1. La8CoNiRu2 (space group No. 10): r2SCAN electric field gradient Vzz at Co -4.24 ×10²¹ V/m², ηQ(Co) 0.35, unsigned quadrupole coupling constant (QCC) of Co 43.1 MHz, highest Co NQR frequency 9.11 MHz, electric field gradient Vzz at Ni 3.76 ×10²¹ V/m², ηQ(Ni) 0.86
2. NaPTeO5 (space group P-1), (001) surface, ending in O over Na, from the bulk band edges: HSE06 surface ionization potential 7.7 eV
3. osmium diselenide (space group No. 12): r2SCAN+rVV10 shifted to the HSE06 gap theoretical absorption onset relative to the band gap 0.17 eV, photon energy at which the direct absorption coefficient reaches 10 μm⁻¹ 1.72 eV, α_dir(589 nm) 26 per μm, photovoltaic efficiency limit of a 0.5 μm film from direct optical transitions 27.2 %
4. CuAu3 (space group No. 221): PBEsol with spin–orbit coupling intraband plasma frequency Ωp 6.4 eV, rms Fermi velocity 0.88 ×10⁶ m/s, sum of the spin-up and spin-down DOS at the Fermi energy 0.32 per eV per atom, electron–phonon coupling constant λ 0.21, electron–phonon transport coupling constant λtr 0.22, phonon energy at 50% of the integrated transport EPC strength λtr 10 meV